CuV [P4/nmm], external pressure of 16 GPa by HSE06 (remark: without LO-TO splitting) -> ω_max(Γ) 322 1/cm
cubic LaAlO3 [Pm-3m] by r2SCAN -> ΔE_f -3.63 eV/atom [experiment: LaAlO3 (perovskite, R-3c): formation enthalpy = -1801.6 kJ/mol, or -3.7345 eV/atom (298 K)]
As2S6SnTl2 [P-3] by r²SCAN+rVV10 -> G 18.3 GPa, Young's modulus (Y) 47.1 GPa, Poisson's ratio ν 0.29, crystal density 5.22 g cm⁻³, incompressibility K 33.2 GPa, A^U 1.2 [experiment: density = 5.24 g/cm³ (erniggliite, X-ray density)]
AuP2 [Cmmm] by r2SCAN -> reflectance (λ = 450 nm) 34 %, reflectance (λ = 550 nm) 43 %, reflectance (λ = 633 nm) 48 %, reflectance (λ = 650 nm) 49 %